First-principles data

DFT (LDA) predicts that TeSePtS6 in Cm (remark: doubtful: it includes the strain energy of another functional's geometry) has an energy of mixing from Te2PtS6 and Se2PtS6 in the C2/m structure of 10.83 meV/atom.